Calculated properties

With r2SCAN, we obtain for Co1 P1 Ti1 (space group Pnma, No. 62) a formation energy of -1.13 eV atom⁻¹.